Task: estimate the r²SCAN+D4, with independent particles result for Hf4AsN4Br2 (space group R-3m) (gap: HSE06, wavelength: 248, period: 100, width: 27, height: 150).
Answer: film refractive index at 248 nm 2.88 and thin-film extinction coefficient (k) at λ = 248 nm 1.52